Simulation summary

TaVO<sub>4</sub> (I4<sub>1</sub>md)
functional: spin-polarised G₀W₀@HSE06
HSE06+G0W0 offset of the lowest empty d level above the conduction band minimum: 0.00 eV

Ag<sub>2</sub>PdO<sub>2</sub> (Immm), at the r2SCAN geometry
functional: B3LYP
calculated electronic band gap: 1.53 eV

HgBe<sub>4</sub>SSe<sub>4</sub> (R3m)
functional: DFT (r2SCAN)
CBM effective mass: 0.31 mₑ

Y<sub>4</sub>AgBiS<sub>8</sub> (R3m), electrons as charge carriers
functional: r2SCAN + spin-orbit coupling
Seebeck coefficient S at T = 600 K and doping concentration 1e+18 cm⁻³: -623 μV K⁻¹
Seebeck coefficient S at T = 600 K and doping concentration 1e+19 cm⁻³: -426 μV K⁻¹
Seebeck coefficient S at T = 600 K and doping concentration 1e+20 cm⁻³: -241 μV K⁻¹
Seebeck coefficient S at T = 600 K and doping concentration 1e+21 cm⁻³: -101 μV K⁻¹

Tl<sub>3</sub>NbSe<sub>4</sub> (I-43m)
functional: hybrid DFT (HSE06)
calculated electronic band gap: 2.61 eV

AgNbSiS<sub>4</sub> (Pmma)
functional: r2SCAN+rVV10
density: 4.36 g cm⁻³
signed distance to the hull of all other phases (positive above): 128 meV per atom
crystal binding energy relative to isolated atoms: 4.60 eV/atom
D(E<sub>F</sub>): 0.19 per eV per atom

ScUS<sub>3</sub> (Cmcm), temperature: 600 K
functional: DFT (r2SCAN)
phononic part of the thermal conductivity: 2.1 W/mK
monoisotopic lattice thermal conductivity: 2.1 W/mK
κ<sub>lat</sub> (grain size 100 nm): 1.6 W/mK
thermal diffusivity α (lattice only): 1.1 mm²/s
isochoric heat capacity per unit volume: 1.91 MJ/(m³ K)
C<sub>v</sub>-weighted anharmonic phonon linewidth as % of frequency: 3.1

CdC<sub>4</sub>HO<sub>4</sub>N<sub>3</sub>·2H<sub>2</sub>O (P2<sub>1</sub>/c)
functional: hybrid DFT (HSE06)
calculated electronic band gap: 5.25 eV

Zn<sub>3</sub>In<sub>2</sub>Se<sub>6</sub> (R3)
functional: PET-OMat-S+D3(BJ) (machine-learned potential)
average volume per atom: 25.3 Å³/atom

K<sub>2</sub>Sr<sub>2</sub>Ge<sub>2</sub>O<sub>7</sub> (P-3)
functional: hybrid DFT (HSE06)
formation energy from the elements: -2.07 eV/atom

C<sub>3</sub>H<sub>5</sub>AgOS<sub>2</sub> (P2<sub>1</sub>/c)
functional: r2SCAN+rVV10
c-axis hole mass m<sub>h</sub>,c: 1.6 mₑ
m<sub>h</sub>* (∥ b): 2.8 mₑ

Ti<sub>5</sub>VC<sub>3</sub> (C2/m)
functional: DFT (r2SCAN)
average Bader charge of Ti: 1.27 e
average Bader charge of V: 0.70 e
average Bader charge of C: -2.35 e

glaserite-type Cs<sub>3</sub>NaMo<sub>2</sub>O<sub>8</sub>
functional: hybrid DFT (HSE06)
calculated electronic band gap: 6.08 eV

UOsGa<sub>5</sub> (P4/mmm)
functional: HSE12
density of states N(E) averaged over approximately E<sub>F</sub> ± 0.4 eV: 0.382 states/eV per atom
maximum spin magnetic moment on a single atom: 2.018 Bohr magnetons

KBaNpS<sub>4</sub> (I4mm)
functional: r2SCAN+rVV10
CBM effective mass: 5.30 mₑ

HfTiFe<sub>2</sub> (Fm-3m)
functional: DFT (r2SCAN)
average Bader charge of Hf: 1.32 e
average Bader charge of Ti: 1.32 e
average Bader charge of Fe: -1.32 e